1. Sc2Ni3PtSi4 (space group P-4m2): DFT (r2SCAN) ΔE_f -0.88 eV per atom